When Al5P2As3 (I-4m2) is calculated with PBE0, the cell volume V is 438.1 Å³ and the number of formula units Z is 2.

When MnFeCo3Pt3 (P4mm) is calculated with MACE-MPA-0 (machine-learned potential), the cell volume V is 107.3 Å³ and the number of formula units Z is 1.

When Y3GaAl2 (P-3m1) is calculated with r²SCAN, the unit cell volume is 138.7 Å³ and the number of formula units Z is 1.

We ran PET-OMat-S (machine-learned potential) on AuCu5 (P-62m) and found that its volume of the conventional unit cell (6 atoms) is 77.63 Å³.

When As4O4SeTe (C2/m) is calculated with MACE-MPA-0 (machine-learned potential), the volume of the unit cell is 410.1 Å³ and the number of atoms in the cell is 20.

When zinc-blende ZnSe (F-43m) is calculated with r²SCAN, the conventional cell volume is 181.9 Å³ and the number of atoms in the cell is 8.

When Ca2La2Ru (P4/mmm) is calculated with PET-OMat-S (machine-learned potential), the volume of the unit cell (Z = 1) is 178.4 Å³.

We ran r2SCAN+rVV10 on ordered NiSb0.5P0.5 (P21/c) and found that its cell volume V (16 atoms) is 232.5 Å³.

When K2BaTiS4 (I-42m) is calculated with r2SCAN+rVV10, the unit cell volume (Z = 2) is 435.5 Å³.

We ran r2SCAN+rVV10 on Sr2SnGeF8 (P4mm) and found that its cell volume (12 atoms) is 176.8 Å³.

When Fe2Pd9Bi (P4/mmm) is calculated with GGA-PBEsol, the volume of the conventional unit cell (12 atoms) is 179.5 Å³ and the volume per atom is 14.96 Å³.

We ran DFT-LDA on Li4SrP2 (R-3m) and found that its unit cell volume (hexagonal axes) is 353.6 Å³ and its number of atoms in the cell is 21.

We ran HSE on cubic Cs2NaAlF6 and found that its volume of the unit cell (40 atoms) is 651.7 Å³.

When U8NbSb8Te7 (I4mm) is calculated with r2SCAN+rVV10, the conventional cell volume is 1379 Å³ and the number of formula units Z is 2.

We ran r²SCAN on Ba12CaAu6 (Im-3) and found that its cell volume V is 1744 Å³ and its number of formula units Z is 2.

We ran r²SCAN on Pd7Cu4Au (P-3m1) and found that its unit cell volume is 170.2 Å³ and its number of atoms in the cell is 12.